Calculated properties

compound	space group	theory	result
orthorhombic Cu1 S1 Sb1	Pnma, No. 62	hybrid DFT (HSE06)	volume of the unit cell (12 atoms) 274.7 Å³; volume per atom 22.89 Å³
hexagonal Ga6 Sr1 Y2	P6/mmm, No. 191	DFT (r2SCAN)	unit-cell volume 199.9 Å³; number of formula units Z 1
tetragonal Al2 Ga3 P2 Sb3	I-4m2, No. 119	DFT (r2SCAN)	unit-cell volume 506.9 Å³; number of formula units Z 2; volume per atom 25.35 Å³
orthorhombic Al1 As1 In2 Sb2	Imm2, No. 44	DFT (PBE)	conventional cell volume (12 atoms) 382.3 Å³
tetragonal C3 Si5	I-42m, No. 121	DFT (r2SCAN)	unit cell volume (16 atoms) 198.8 Å³; volume per atom 12.42 Å³
orthorhombic Fe1 Ni6 Pt1	Pmm2, No. 25	DFT (PBE)	unit-cell volume 93.45 Å³; number of atoms in the cell 8
CaRuO3	I4/mcm	DFT (PBEsol)	unit-cell volume (20 atoms) 225.8 Å³
tetragonal Co1 Si1 Sr1	P4/nmm, No. 129	r2SCAN+rVV10	conventional cell volume 135.0 Å³; number of formula units Z 2
rhombohedral Ba1 S2 Tl2	R-3m, No. 166	r2SCAN+rVV10+SOC	conventional cell volume (hexagonal axes) 458.5 Å³; number of atoms in the cell 15; volume per atom 30.57 Å³
orthorhombic Li1 N1 Sr1	Pnma, No. 62	DFT (r2SCAN)	unit-cell volume 198.7 Å³; number of formula units Z 4
tetragonal Ag1 Y2	I4/mcm, No. 140	DFT (r2SCAN)	volume of the unit cell (12 atoms) 332.9 Å³
tetragonal Cd1 Na1 P1	P4/nmm, No. 129	hybrid DFT (HSE06)	unit-cell volume (Z = 2) 133.5 Å³; volume per atom 22.25 Å³
hexagonal indium(I) iodide (InI)	P63/mmc, No. 194	DFT (LDA)	unit cell volume 148.9 Å³; number of formula units Z 2
cubic Co2 Ta1	Fd-3m, No. 227	PET-OMat-S (machine-learned potential)	unit cell volume (24 atoms) 303.1 Å³
aluminum (Al)	-	DFT (PBE)	cell volume 65.49 Å³; number of atoms in the cell 4; volume per atom 16.37 Å³
Hf2TaCN	R3m	DFT (r2SCAN)	unit-cell volume (hexagonal axes, Z = 3) 204.0 Å³